Simulation summary

HSE06 run on K3ScTa2O9 (P-3m1), Zr-on-Ta substitution (ZrTa), on 1 of 6 sublattice sites (remark: doubtful: it includes the strain energy of another functional's geometry) finished: substitution energy = 2.31 eV
r²SCAN+rVV10 run on Ni(ClO4)2 (R-3) finished: volume = 12.3 Å³/atom
r²SCAN+rVV10 with HSE06 band edges run on Sr4Se3S (P4/mmm), La-on-Sr substitution (LaSr), lattice site 1a (0 0 0), growth environment most favourable for its incorporation (remark: further charges may be stable) finished: formation energy with Fermi level in mid gap = -0.73 eV
PET-MAD-S 1.6 (machine-learned potential) run on BaZn2AlGe (Imm2) finished: bulk modulus = 54 GPa
r²SCAN+rVV10 run on Ta2N(11-2-1) (P-31m) on top of GeTe(11-20) (R3m) finished: shortest distance across = 2.52 Å
r²SCAN with HSE06 band edges run on hexagonal RbMgF3 (P63/mmc), Rb vacancy (VRb), 4f (1/3, 2/3, z) with z = 0.1 (remark: further charges may be stable) finished: zero phonon line (electron capture at charge 0) = 6.68 eV, relaxation energy (electron capture at charge 0) = 2.46 eV, mean phonon energy (electron capture at charge 0) = 57 meV, lower bound on the Huang Rhys factor (electron capture at charge 0) = 43.2, classical barrier to nonradiative capture (electron capture at charge 0) = 1.81 eV, emission peak if radiative (electron capture at charge 0) = 4.22 eV
r2SCAN run on Cu5AgAl2 (Pbam) finished: field gradient Vzz (Ag) = -3.78 ×10²¹ V/m², field gradient's asymmetry (Ag) = 0.22, field gradient Vzz (Al) = -0.09 ×10²¹ V/m², field gradient's asymmetry (Al) = 0.55, quadrupole coupling size (Al) = 0.325 MHz, highest NQR line (Al) = 0.093 MHz
rVV10 run on Co2CrTe4 (P-42m) (remark: not the ground state) finished: lowest optical phonon at the zone centre (negative if imaginary) = 46.14 cm⁻¹
r2SCAN run on CaSi2 (I41/amd) finished: field gradient Vzz (Ca) = -0.32 ×10²¹ V/m², field gradient's asymmetry (Ca) = 0.00, quadrupole coupling size (Ca) = 0.318 MHz, highest NQR line (Ca) = 0.068 MHz, field gradient Vzz (Si) = 3.15 ×10²¹ V/m², field gradient's asymmetry (Si) = 0.74
r2SCAN run on Ba3CaNb2O9 (P-3m1) finished: field gradient Vzz (Ca) = -1.25 ×10²¹ V/m², field gradient's asymmetry (Ca) = 0.00, quadrupole coupling size (Ca) = 1.24 MHz, highest NQR line (Ca) = 0.265 MHz, field gradient Vzz (Nb) = 1.46 ×10²¹ V/m², field gradient's asymmetry (Nb) = 0.00
r²SCAN+U run on perovskite NdCrO3, T = 300 K finished: lattice thermal conductivity = 8.7 W/(m K), isotopically pure lattice thermal conductivity = 8.8 W/(m K), lattice thermal conductivity in 100 nm grains = 4.5 W/(m K), lattice thermal diffusivity = 3.1 mm²/s, isochoric heat capacity = 2.77 MJ/(m³ K), heat capacity weighted anharmonic linewidth percent of frequency = 1.6
r²SCAN+U run on Cu4Co3AlO8 (P2/m) finished: volume = 9.9 Å³/atom
r2SCAN run on La2MgNi16 (R3m) finished: bulk modulus = 150 GPa
r2SCAN run on SrTh(CN2)3 (R3) finished: electron mass (in the ab plane) = 1.7 m_e, electron mass (along c) = 1.4 m_e
r²SCAN+rVV10 run on KLiTcBr6 (P-31c) finished: distance to the next valence band of its spin = 0.00 eV
r2SCAN run on Ca2RhZrO6 (P21/c) finished: net magnetic moment = 0.10 μB/atom